Computed values

Formula & Space group & Theory & Remark & Result \\
\hline
orthorhombic Al(CN2)F & Pmmm & r2SCAN & - & magnetic moment 0.00 μB per formula unit \\
monoclinic Bi7Te & C2/m & r²SCAN+rVV10 & - & net magnetic moment 0.00 μB per formula unit \\
monoclinic MnGeCl4 & C2/m & r²SCAN+U+rVV10 & - & net magnetic moment per formula unit 0.00 μB \\
monoclinic MgCuZn2O4 & Cm & PBE & another spin order may be lower & magnetic moment 1.00 μB/formula unit \\
inverse Heusler Mn2CoAl & F-43m & r2SCAN & - & total spin moment 8.0 μB/formula unit \\
trigonal Li6TiMn2F18 & P-3m1 & PBE+U & another spin order may be lower & magnetic moment 5.99 μB per formula unit \\
tetragonal Ca4RuRh2H12 & I4/mmm & r2SCAN & - & magnetic moment 0.00 μB per formula unit \\
tetragonal V4CrFe3 & P4/mmm & r2SCAN & doubtful; another spin order may be lower & total spin moment 2.24 μB per formula unit \\
monoclinic Ba2BiTaO6 & C2/m & r²SCAN+rVV10 & - & net moment 0.00 μB/formula unit \\
triclinic LiSi8BO18 & P1 & r2SCAN & - & magnetic moment 0.00 μB/formula unit \\
orthorhombic NiTa2Se3S2 & Cmcm & r²SCAN+rVV10 & - & magnetic moment 0.00 μB per formula unit \\
cubic RaSrCaFeO6 & F-43m & PBEsol & another spin order may be lower & magnetic moment 4.0 μB/formula unit \\
orthorhombic CaMnAgGe2 & F222 & r²SCAN+rVV10 & another spin order may be lower & net magnetic moment 4.07 μB per formula unit \\
triclinic Co2Ni5Pt3Cu6 & P1 & PBEsol & another spin order may be lower & net magnetic moment per formula unit 6.43 μB \\
cubic MnFeCoNi & F-43m & r2SCAN & - & net moment per formula unit 9.61 μB \\
H2Si2CO3 & C2 & HSE06 & - & net moment per formula unit 0.00 μB \\
tetragonal Co3ZnAl4 & P4/mmm & r2SCAN & - & net moment 0.00 μB/formula unit \\
rhombohedral BaFeNiP2O8 & R3 & HSE06 & another spin order may be lower & net magnetic moment 6.00 μB/formula unit \\
Sr8RuIr3O16 & I-4 & r2SCAN & - & total spin moment 0.00 μB/formula unit \\
monoclinic NaYFe2O4 & C2/m & r²SCAN+U & - & total magnetic moment 0.00 μB per formula unit \\
rhombohedral Cs2HBr & R-3m & r²SCAN+rVV10 & - & net moment 0.00 μB per formula unit \\
ScHf2Cl7 & P312 & r²SCAN+rVV10 & - & net magnetic moment 0.00 μB/formula unit \\
CsSn2I5 & Cmmm & r²SCAN+rVV10 & - & total magnetic moment per formula unit 0.00 μB \\
tetragonal lanthanum monosilicide & I41/amd & r²SCAN+rVV10 & - & net magnetic moment 0.00 μB per formula unit \\
cubic RuRh7 & Fm-3m & r2SCAN & - & net magnetic moment per formula unit 0.00 μB \\
trigonal SrPaUS6 & P-31c & r²SCAN+rVV10 & - & total spin moment per formula unit 1.00 μB \\
hexagonal La3CuSiS7 & P63 & HSE06 & - & total magnetic moment per formula unit 0.00 μB \\
trigonal Rb3K(TeO3)2 & P-3 & r²SCAN+rVV10 & - & magnetic moment per formula unit 0.00 μB \\
tetragonal SrCu3Si & P4/nmm & r2SCAN & - & net magnetic moment 0.00 μB per formula unit \\
orthorhombic Sr4La12Ni16Sn29Sb3 & Cmm2 & r2SCAN & - & magnetic moment per formula unit 0.00 μB \\
cubic Zr12Co6In & Im-3 & r2SCAN & - & magnetic moment per formula unit 0.00 μB \\
cubic Os2BeSi & Fm-3m & r2SCAN & - & total spin moment 0.00 μB per formula unit \\